{"formula": "Ba2ZnBiP", "sg": "P2_1/m", "case": "holes", "xc": "r2SCAN+SOC", "remark": "The undoped crystal's own electrons and holes change the coefficient by 10 μV/K or more up to 10¹⁸ per cm³ at 600 K and up to 10¹⁹ at 900 K, and the second set's often at heavier doping and lower temperature too. Those values hang on the gap, and on giving electrons and holes the same relaxation time. r2SCAN usually makes a gap too narrow. HSE06 gives these bands a gap of 0.64 eV", "absolute Seebeck coefficient S(T = 900 K) at doping level N = 1e+18 cm⁻³ [μV K⁻¹]": 130, "absolute Seebeck coefficient S(T = 900 K) at doping level N = 1e+19 cm⁻³ [μV K⁻¹]": 217, "absolute Seebeck coefficient S(T = 900 K) at doping level N = 1e+20 cm⁻³ [μV K⁻¹]": 151, "absolute Seebeck coefficient S(T = 900 K) at doping level N = 1e+21 cm⁻³ [μV K⁻¹]": 25}
{"formula": "MgTe2O5", "sg": "Pbcn", "case": "native Te interstitial, under the most favorable growth conditions for the defect", "xc": "r2SCAN with HSE06 band edges", "remark": "further charges may be stable", "formation energy E_f of the defect with charge -2 for a Fermi level at the top of the valence band [eV]": 7.90, "formation energy E_f of the defect with charge -3 for a Fermi level at the top of the valence band [eV]": 10.62, "formation energy E_f of the defect with charge -4 for a Fermi level at the top of the valence band [eV]": 12.90}
{"formula": "CoPd2Se2", "sg": "Ibam", "xc": "DFT-r2SCAN", "elastic tensor component C11 [GPa]": 166, "elastic tensor component C12 [GPa]": 72.5, "elastic tensor component C13 [GPa]": 75.6, "elastic tensor component C22 [GPa]": 160, "elastic tensor component C23 [GPa]": 84.2, "elastic tensor component C33 [GPa]": 196}
{"formula": "CaMg2PtAl3Ge2", "sg": "Amm2", "xc": "DFT-r2SCAN", "interband ε_2 averaged over 800–2500 nm": 15}
{"formula": "ZrCo2Ga3", "sg": "P6/mmm", "xc": "DFT-r2SCAN", "remark": "The state that began with all its spins parallel has lost its moments, and lies 9.2 meV per spin above this order in r2SCAN, which is far less than parallel spins do in the model. So its spins don't follow the model, and none of these values can be relied on", "average cobalt spin moment with its induced spin polarisation included [μB]": 0.53}
{"formula": "Ag2AlBS4", "sg": "I-4", "case": "H interstitial defect, under the most favorable growth conditions for the defect", "xc": "r2SCAN with HSE06 band edges", "formation energy E_f of the defect with charge +1 for a Fermi level at the top of the valence band [eV]": 0.39, "formation energy E_f of the defect with charge 0 for a Fermi level at the top of the valence band [eV]": 2.48, "formation energy E_f of the defect with charge -1 for a Fermi level at the top of the valence band [eV]": 3.29}
{"formula": "AgCuAl3", "sg": "P-3m1", "case": "In substituting for Ag, 1 in 8", "xc": "PET-OMat-S (machine-learned potential)", "ΔE_sub [eV]": 1.51}
{"formula": "cubic ThN(110)/orthorhombic Bi2TeO5(100)", "xc": "r2SCAN+rVV10", "d_min (film–substrate) [Å]": 2.13, "dipole potential step across the interface [eV]": -0.84}
{"formula": "Sr2ZnGeN", "sg": "P2_1/m", "xc": "DFT-r2SCAN", "electronic density of states at the Fermi level N(E_F) [per eV per atom]": 0.39}
{"formula": "BaGaSb", "sg": "P3m1", "xc": "r2SCAN+rVV10", "bulk modulus B_0 [GPa]": 40}
{"formula": "In2Ti5N3", "sg": "R-3m", "xc": "DFT-r2SCAN", "formation energy [eV per atom]": -1.36}
{"formula": "MnTe2S6", "sg": "C2/m", "case": "(10-1) surface, top layer S, then Te", "xc": "r2SCAN+rVV10", "mean in-plane tensile surface stress [N/m]": 0.2}
{"formula": "Hf2GaGe3", "sg": "Amm2", "xc": "DFT-r2SCAN", "main component V_zz of the EFG tensor at Ga [×10²¹ V/m²]": -6.22, "Ga quadrupolar asymmetry parameter η_Q": 0.03, "modulus of the gallium nuclear quadrupole coupling e²Qq/h [MHz]": 25.7, "highest-frequency Ga NQR line [MHz]": 12.9}
{"formula": "Sc2Ir3Si", "sg": "P63/mmc", "xc": "DFT-r2SCAN", "orbital-resolved DOS at E_F for Sc 3d (eV⁻¹ per Sc atom)": 0.39, "orbital-resolved DOS at E_F for Ir 5d (eV⁻¹ per Ir atom)": 0.45, "orbital-resolved DOS at E_F for Si 3p (eV⁻¹ per Si atom)": 0.30}
{"formula": "TiNbMoGa", "sg": "Cmm2", "xc": "DFT-PBEsol", "remark": "doubtful: it relaxed to a cell whose proportions differ from the given one's by over 8%", "average volume per atom [Å3/atom]": 15.8}
{"formula": "BaAgBiSe3", "sg": "P21/m", "xc": "r2SCAN+rVV10", "energy separation ΔE to the next valence band [eV]": 0.21}
{"formula": "In3GeO6", "sg": "Cmc21", "xc": "DFT-r2SCAN", "wavelength at the reflectance minimum [nm]": 580, "reflectivity at the dip wavelength [%]": 1}
{"formula": "Sn(SeO3)2", "sg": "P2_1/c", "case": "substitutional N impurity at the O site, 4e site at (0.35, 0.65, 0.58), most favorable growth conditions for the defect", "xc": "r2SCAN with HSE06 band edges", "formation energy E_f of the defect with charge +1 for a Fermi level at the top of the valence band [eV]": 2.68, "formation energy E_f of the defect with charge 0 for a Fermi level at the top of the valence band [eV]": 4.23, "formation energy E_f of the defect with charge -1 for a Fermi level at the top of the valence band [eV]": 6.46}
{"formula": "Li2O2", "sg": "P-62m", "xc": "r2SCAN shifted to the HSE06 gap", "lowest photon energy with direct absorption coefficient α_dir ≥ 1 μm⁻¹ [eV]": 5.27, "theoretical absorption onset relative to the band gap [eV]": 1.05, "lowest photon energy with direct absorption coefficient α_dir ≥ 10 μm⁻¹ [eV]": 8.79, "direct absorption coefficient at 589 nm [per μm]": 0.00, "photovoltaic efficiency limit of a 0.5 μm film from direct optical transitions [%]": 0.0}
{"formula": "BaCaNb4O12", "sg": "P4/mmm", "xc": "DFT-r2SCAN", "energy separation ΔE to the next valence band [eV]": 0.00}
{"formula": "AgSbF4", "sg": "Pmn2_1", "xc": "DFT (LDA)", "theoretical E_gap [eV]": 2.18}
{"formula": "Pt3In2Sb", "sg": "Cmcm", "xc": "DFT-r2SCAN", "r2SCAN electron-phonon resistivity at 300 K in the lowest-resistivity direction [μΩ-cm]": 11.33, "resistivity ratio of the least conductive to the most conductive direction at the r2SCAN level": 1.62, "ρ_ph(77 K) from Ziman's formula with r2SCAN [μΩ-cm]": 2.70, "temperature coefficient of the phonon-limited resistivity at 300 K in r2SCAN [% per K]": 0.346, "r2SCAN Drude scattering time τ at 300 K [fs]": 11.8, "unscreened plasma frequency ω_p from the r²SCAN functional [eV]": 5.58}
{"formula": "La4SiSb", "sg": "C2/c", "xc": "DFT-r2SCAN", "logarithmic volume derivative of the magnetic moment": 2.20, "inverse volume compressibility [GPa]": 39.4}
{"formula": "Pd4Ge", "sg": "P2/m", "xc": "DFT-r2SCAN", "average volume per atom [Å3/atom]": 15.8}